First-principles data

Ru [P63/mmc, #194] was studied in DFT-r2SCAN, where its rms displacement at 298 K (Ru, c) equals 0.056 Å and its rms displacement at 298 K (Ru, perpendicular to c) equals 0.055 Å.
SrBiO2F [P21/m] was studied in DFT-r2SCAN, where its rms displacement at 298 K (O, a) equals 0.129 Å, its rms displacement at 298 K (O, b) equals 0.093 Å, its rms displacement at 298 K (O, c) equals 0.106 Å, its rms displacement at 298 K (F, a) equals 0.116 Å, its rms displacement at 298 K (F, b) equals 0.128 Å and its rms displacement at 298 K (F, c) equals 0.132 Å.
IrCeSr2O6 [P21/c, #14] was studied in DFT-r2SCAN, where its rms displacement at 298 K (Ir, a) equals 0.055 Å, its rms displacement at 298 K (Ir, b) equals 0.054 Å, its rms displacement at 298 K (Ir, c) equals 0.055 Å, its rms displacement at 298 K (O, a) equals 0.092 Å, its rms displacement at 298 K (O, b) equals 0.094 Å and its rms displacement at 298 K (O, c) equals 0.093 Å.
Within r²SCAN+U+rVV10, CoCs2Cl4 [Pnma, #62] is found to have a rms displacement at 298 K (Cs, a) of 0.162 Å, a rms displacement at 298 K (Cs, b) of 0.181 Å, a rms displacement at 298 K (Cs, c) of 0.200 Å, a rms displacement at 298 K (Co, a) of 0.144 Å, a rms displacement at 298 K (Co, b) of 0.149 Å and a rms displacement at 298 K (Co, c) of 0.146 Å.
Al5O3N3 [Pmm2] was studied in DFT-r2SCAN, where its rms displacement at 298 K (N, a) equals 0.060 Å, its rms displacement at 298 K (N, b) equals 0.064 Å and its rms displacement at 298 K (N, c) equals 0.063 Å.
Within r²SCAN+rVV10, GaLiBr3 [P21/m, #11] is found to have a rms displacement at 298 K (Li, a) of 0.215 Å, a rms displacement at 298 K (Li, b) of 0.216 Å, a rms displacement at 298 K (Li, c) of 0.218 Å, a rms displacement at 298 K (Ga, a) of 0.139 Å, a rms displacement at 298 K (Ga, b) of 0.137 Å and a rms displacement at 298 K (Ga, c) of 0.127 Å.
CoZnO3 [C2/c, #15] was studied in r²SCAN+U, where its rms displacement at 298 K (Zn, a) equals 0.085 Å, its rms displacement at 298 K (Zn, b) equals 0.081 Å, its rms displacement at 298 K (Zn, c) equals 0.080 Å, its rms displacement at 298 K (Co, a) equals 0.064 Å, its rms displacement at 298 K (Co, b) equals 0.059 Å and its rms displacement at 298 K (Co, c) equals 0.054 Å.
Within DFT-r2SCAN, PtCoCuS4 [Imma, #74] is found to have a rms displacement at 298 K (Cu, a) of 0.094 Å, a rms displacement at 298 K (Cu, b) of 0.092 Å, a rms displacement at 298 K (Cu, c) of 0.092 Å, a rms displacement at 298 K (Co, a) of 0.062 Å, a rms displacement at 298 K (Co, b) of 0.063 Å and a rms displacement at 298 K (Co, c) of 0.062 Å.
CrY2SbO7 [Imma, #74] was studied in r²SCAN+U, where its rms displacement at 298 K (Y, a) equals 0.067 Å, its rms displacement at 298 K (Y, b) equals 0.081 Å, its rms displacement at 298 K (Y, c) equals 0.077 Å, its rms displacement at 298 K (Cr, a) equals 0.054 Å, its rms displacement at 298 K (Cr, b) equals 0.054 Å and its rms displacement at 298 K (Cr, c) equals 0.053 Å.
HfCuRbSe2S [Cmcm, #63] was studied in DFT-r2SCAN, where its rms displacement at 298 K (Hf, a) equals 0.082 Å, its rms displacement at 298 K (Hf, b) equals 0.103 Å, its rms displacement at 298 K (Hf, c) equals 0.108 Å, its rms displacement at 298 K (Se, a) equals 0.089 Å, its rms displacement at 298 K (Se, b) equals 0.094 Å and its rms displacement at 298 K (Se, c) equals 0.094 Å.
Within DFT-r2SCAN, PtZnTeO6 [P42nm, #102] is found to have a rms displacement at 298 K (O, c) of 0.062 Å and a rms displacement at 298 K (O, perpendicular to c) of 0.083 Å.
NbO2 [I41/a, #88] was studied in DFT-r2SCAN, where its rms displacement at 298 K (Nb, c) equals 0.057 Å, its rms displacement at 298 K (Nb, perpendicular to c) equals 0.058 Å, its rms displacement at 298 K (O, c) equals 0.074 Å and its rms displacement at 298 K (O, perpendicular to c) equals 0.080 Å.
RbHo2Cu3S5 [Cmcm] was studied in DFT-r2SCAN, where its rms displacement at 298 K (Cu, a) equals 0.109 Å, its rms displacement at 298 K (Cu, b) equals 0.124 Å, its rms displacement at 298 K (Cu, c) equals 0.195 Å, its rms displacement at 298 K (S, a) equals 0.085 Å, its rms displacement at 298 K (S, b) equals 0.088 Å and its rms displacement at 298 K (S, c) equals 0.091 Å.
Sr2PbO4-type Mn2GeO4 was studied in r²SCAN+U, where its rms displacement at 298 K (Mn, a) equals 0.069 Å, its rms displacement at 298 K (Mn, b) equals 0.081 Å, its rms displacement at 298 K (Mn, c) equals 0.071 Å, its rms displacement at 298 K (Ge, a) equals 0.061 Å, its rms displacement at 298 K (Ge, b) equals 0.058 Å and its rms displacement at 298 K (Ge, c) equals 0.056 Å.
CuLaSrTe2S [Cmcm, #63] was studied in r²SCAN+rVV10, where its rms displacement at 298 K (Cu, a) equals 0.310 Å, its rms displacement at 298 K (Cu, b) equals 0.122 Å, its rms displacement at 298 K (Cu, c) equals 0.112 Å, its rms displacement at 298 K (Te, a) equals 0.096 Å, its rms displacement at 298 K (Te, b) equals 0.092 Å and its rms displacement at 298 K (Te, c) equals 0.102 Å.
Within DFT-r2SCAN, InPtSr [Pnma, #62] is found to have a rms displacement at 298 K (Sr, a) of 0.101 Å, a rms displacement at 298 K (Sr, b) of 0.102 Å, a rms displacement at 298 K (Sr, c) of 0.098 Å, a rms displacement at 298 K (Pt, a) of 0.098 Å, a rms displacement at 298 K (Pt, b) of 0.098 Å and a rms displacement at 298 K (Pt, c) of 0.101 Å.